We ran r²SCAN shifted to the HSE06 gap on Li4CrNbTe2O12 [P1] and found that its long-wavelength refractive index is 2.03, its clamped-ion dielectric permittivity ε(∞) is 4.12, its refractive index n (λ = 589 nm) is 2.08, its optical birefringence (λ → ∞) is 0.031, its optical birefringence at 589 nm is 0.039 and its Abbe number Vd is 25.
When Ti4AuInN2 (titanium gold indium nitride) [P-6m2] is calculated with GGA-PBEsol, the electrical resistivity at 300 K is 43.9 uOhm cm.
We ran PBEsol+DMFT on the Ta-Al-Ti compound Ta2Al3Ti2 [R-3m] and found that its largest paramagnetic-state d-shell local moment at long times is 0.168 μ_B, its maximum equal-time d-shell moment is 1.646 μ_B and its mass enhancement factor is 1.087.
When BaCrRuP2 (barium chromium ruthenium phosphide) [I-4m2] is calculated with r²SCAN, the P-site Vzz is -1.97 ×10²¹ V/m² and the asymmetry parameter of the electric field gradient at P is 0.36.
When SrVSi2O6 [C2/c] is calculated with r²SCAN+U, the Sr-site Vzz is 7.77 ×10²¹ V/m², the asymmetry parameter of the electric field gradient at Sr is 0.39, the abs(CQ) for Sr is 57.3 MHz, the highest-frequency Sr NQR line is 9.43 MHz, the V-site Vzz is 0.76 ×10²¹ V/m² and the asymmetry parameter of the electric field gradient at V is 0.17.
When the La-Ni-Ga compound LaNi2Ga5 [Immm] is calculated with r²SCAN, the electrical resistivity at 300 K is 16.0 uOhm cm.
We ran r²SCAN on the (001) face of Sr2ZrTaO6 (strontium zirconium tantalum oxide) [C2/m] (top layer a half-occupied layer of Ta, then 2 O) and found that its Δz of surface Ta (positive away from the slab center) is -0.58 angstrom.
We ran r²SCAN+rVV10 on C12H25NO5 [P1] and found that its distance to the convex hull is 81 meV atom⁻¹, its E_coh per atom is 4.37 eV atom⁻¹ and its density is 1.29 g/cc.
We ran a dielectric-dependent hybrid + spin-orbit coupling on the junction between BaSn0.5Hf0.5O3 and lanthanum scandate, coherently strained to (001)-oriented BaSn0.5Hf0.5O3 (remark: this method failed a lab check: barrier for electrons) and found that its conduction band offset Ec(LaScO3) − Ec(BaHf0.5Sn0.5O3) is 0.034 eV.
We ran mBEEF on Ba2MgIn3 [Cm] (remark: doubtful: it includes the strain energy of another functional's geometry) and found that its ΔEf is -0.52 eV atom⁻¹.
We ran r²SCAN on the (11-20) face of LiMnIrO6 (lithium manganese iridium oxide) [P312] (5.0 Å slab) and found that its valence band maximum below the vacuum level is 6.97 eV.
When TiNi3Pt4 [I4/mmm] is calculated with r²SCAN, the density is 15.4 g/cc.
We ran r²SCAN on NiPtGe2 (nickel platinum germanide) [P21/m] and found that its Ni-site Vzz is -2.41 ×10²¹ V/m², its asymmetry parameter of the electric field gradient at Ni is 0.12, its abs(CQ) for Ni is 9.42 MHz and its highest-frequency Ni NQR line is 4.72 MHz.
We ran HLE17 on ordered Ge0.25Si0.75 [P-6m2] and found that its computed band gap is 1.26 eV.
When ordered Sr0.2Ca0.8O [C2/m] (300 K) is calculated with r²SCAN, the phonon frequency below which 50% of the heat is carried for a grain size of 100 nm is 117 cm^-1 and the phonon frequency below which 90% of the heat is carried for a grain size of 100 nm is 288 cm^-1.
We ran r²SCAN+U on Ba3SrFe2O9 (barium strontium iron oxide) [P-3m1] and found that its elastic modulus c11 is 205 GPa, its elastic modulus c12 is 70.6 GPa, its elastic modulus c13 is 61.9 GPa, its elastic modulus c33 is 116 GPa, its elastic modulus c44 is 69.8 GPa and its elastic modulus c14 is 1.1 GPa.
We ran HSE06 on CaTeO4 [P2/c] and found that its computed direct gap Eg^dir is 3.83 eV, its computed band gap in the presence of spin-orbit coupling is 3.84 eV and its computed direct band gap with SOC is 3.84 eV.
When HfTiCr2Ge2 (hafnium titanium chromium germanide) [P-62m] is calculated with r²SCAN, the shear elastic modulus is 91 GPa and the Young modulus is 220 GPa.
We ran AMSET without the carriers' screening of phonons (r²SCAN's bands fitted to HSE06's, with spin-orbit coupling) on SiTeS [P-1] (temperature: 600, bands: hse06, carriers: holes, doping: 19) and found that its AMSET-calculated hole mobility μh at 600 K is 4 cm2/V·s, its hole mobility μh at 600 K along the second-highest-mobility axis (AMSET) is 4 cm2/V·s, its relative contribution of polar optical phonons to hole scattering in the pure crystal at 600 K is 65 %, its intrinsic hole–polar-phonon scattering rate at 600 K is 129.5 per ps, its hole mobility at p = 10¹⁹ cm⁻³ and 600 K (AMSET) is 2 cm2/V·s and its σ (p = 10¹⁹ cm⁻³, 600 K, AMSET) is 4 S/cm.
When the Co-Ni-Pt compound Co2Ni2Pt3 [C2/m] is calculated with r²SCAN, the Co-site Vzz is -1.68 ×10²¹ V/m², the abs(CQ) for Co is 17.1 MHz, the highest-frequency Co NQR line is 3.47 MHz, the Ni-site Vzz is 1.12 ×10²¹ V/m² and the asymmetry parameter of the electric field gradient at Ni is 0.53.
We ran HSE06 on CdZn5SSe5 [Cm] and found that its computed band gap is 2.39 eV.
When CrTiVO6 [P42nm] is calculated with HSE06, the max abs(m) in Cr atomic spheres is 2.38 μ_B and the max abs(m) in V atomic spheres is 0.12 μ_B.
When LaTaN2O [Fmmm] ((100) biaxial strain, ε = +1.5%) is calculated with HSE06, the lattice parameter a is 7.821 angstrom, the lattice constant b is 8.122 angstrom, the c-axis lattice parameter is 8.366 angstrom, the density is 9.095 g/cc, the mean nearest-neighbour distance is 2.151 angstrom and the smallest first-neighbour distance of oxygen is 2.018 angstrom.
When the Sc-Mn-Cu-Al compound ScMnCu4Al2 [P4/mmm] is calculated with r²SCAN, the DOS at the Fermi level is 0.31 per eV per atom.
When NiPtSnO6 (nickel platinum tin oxide) [P42nm] is calculated with r²SCAN+U, the elastic modulus c11 is 173 GPa, the elastic modulus c12 is 136 GPa, the elastic modulus c13 is 126 GPa, the elastic modulus c33 is 391 GPa, the elastic modulus c44 is 86.4 GPa and the elastic modulus c66 is 154 GPa.
We ran r²SCAN on Pd3Bi2P (palladium bismuth phosphide) [Cmcm] and found that its ωp is 4.04 eV, its rms Fermi velocity ⟨v_F²⟩^(1/2) is 4.91 ×10⁵ m/s, its figure of merit ρ0λ is 16.1 ×10⁻¹⁶ Ω m², its lowest plasma frequency ωp is 3.70 eV, its maximum plasma frequency is 4.31 eV and its resistivity scaling figure of merit ρλ for the best axis is 14.2 ×10⁻¹⁶ Ω m².
When the nickel arsenide (10-11)/indium germanate (111) interface is calculated with r²SCAN+rVV10 (remark: this method failed a lab check: work of separation), the W_sep is 1.28 J/m2.
We ran r²SCAN+rVV10 on TlAg2SrCl8 [P2/m] and found that its valence-band separation Ev1 − Ev2 within the VBM spin channel is 0.07 eV.
We ran r²SCAN+rVV10 on the (10-12) surface of Cd2TeSe [P3m1] (ending in half a plane of Cd over Te, from the bulk band edges) and found that its conduction band minimum below the vacuum level is 4.90 eV.
We ran r²SCAN on NdRu2Ge2 (neodymium ruthenium germanide) [I4/mmm] and found that its per-atom electron population of the occupied Ge(4p) states is 2.7 and its mean energy of the filled germanium 4p states measured from the Fermi level is -3.39 eV.
When the Ba-Ir compound BaIr [P63/mmc] is calculated with r²SCAN+rVV10, the absolute value of the spin moment μS at the Ir site (SOC included) is 0.51 μ_B and the spin contribution to the total magnetic moment with SOC is 0.86 μB per formula unit.
We ran PET-OMat-S (machine-learned potential) on Zr2TiMo3N6 (zirconium titanium molybdenum nitride) [P312] and found that its bulk modulus B0 is 282 GPa.